Simulation summary

| Crystal | Space group | Case | Method | Remark | Surface energy [J/m²] |
|---|---|---|---|---|---|
| L12 NbRu$_3$ | - | (311) surface, 4.6 Å film | r²SCAN | - | 2.9 |
| tetragonal La$_2$PdGa | P4/mmm, #123 | (110) surface, 12.9 Å film | PET-OMat-S (machine-learned potential) | - | 0.7 |
| hexagonal Y$_3$ZnGa$_3$Ge$_2$ | P$\bar{6}$2m, #189 | (10$\bar{1}$0) surface, 6.1 Å film | PBEsol | - | 1.1 |
| tetragonal CaCu$_2$O$_4$ | I4$_1$/a, #88 | (110) surface | r²SCAN | may be polar | 1.5 |
| Fe2TiGa | Fm-3m | (110) surface | r²SCAN | - | 1.8 |
| TlNiO3 | Pnma | (100) surface, 8.0 Å film | PBEsol | doubtful | 1.0 |
| Mg4RhNi | P4/mmm | (110) surface, 6.6 Å film | PBEsol | - | 1.3 |
| monoclinic Pd$_2$Au$_8$Al | C2/m, #12 | (100) surface, 13.8 Å film | PBEsol | - | 1.5 |
| MnP-type zirconium monotelluride | - | (110) surface, 6.7 Å film | HSE06 | doubtful: it includes the strain energy of another functional's geometry | 1.0 |
| Gd2IrO6 | P212121 | (010) surface, ending in Gd over O | r²SCAN | - | 1.2 |
| Cr2Rh3Zn | P4/mmm | (101) surface, 5.7 Å film | PBEsol | - | 2.4 |
| tetragonal Mn$_3$Co$_4$Si | I4/mmm, #139 | (116) surface | r²SCAN | - | 2.5 |
| orthorhombic Hf$_3$Mo$_2$Si$_4$ | P2$_1$2$_1$2$_1$, #19 | (101) surface | r²SCAN | - | 2.1 |
| hexagonal Hf$_6$FeGa$_2$ | P$\bar{6}$2m, #189 | (11$\bar{2}$0) surface | r²SCAN | - | 1.9 |
| orthorhombic RbZn$_2$Sb$_2$ | Pnma, #62 | (010) surface | r²SCAN | perhaps lowered by a distortion | 0.4 |
| orthorhombic Ca$_3$Ga$_3$Si$_2$ | Cmcm, #63 | (041) surface | r²SCAN | - | 0.7 |
| tetragonal YZn$_{12}$ | I4/mmm, #139 | (101) surface, another cut | r²SCAN | - | 1.1 |
| monoclinic Ca$_2$CrNbO$_6$ | P2$_1$/c, #14 | (010) surface, 11.0 Å film | HSE06 | not the ground state | 1.4 |
| triclinic cupric thiocyanate (Cu(SCN)$_2$) | P$\bar{1}$, #2 | (100) surface | r2SCAN+rVV10 | - | 0.2 |
| orthorhombic cadmium diphosphide (CdP$_2$) | Pna2$_1$, #33 | (111) surface | r2SCAN+rVV10 | may be polar | 0.8 |
| orthorhombic CsCu$_2$Br$_3$ | Cmcm, #63 | (311) surface | r2SCAN+rVV10 | - | 0.3 |
| cubic Mg$_3$CTe | Pm$\bar{3}$m, #221 | (310) surface | r2SCAN+rVV10 | - | 1.1 |
| orthorhombic rhodium vanadate (RhVO$_4$) | Cmcm, #63 | (001) surface, outermost layer a half-occupied layer of Rh, subsurface O | r²SCAN | - | 1.3 |
| orthorhombic Yb$_3$SiO | Pnma, #62 | (100) surface | r2SCAN+rVV10 | - | 1.1 |